r²SCAN gives monoclinic tantalum nickel platinum telluride TaNi₅PtTe₂ in C2/m a formation energy per atom of -0.23 eV/atom.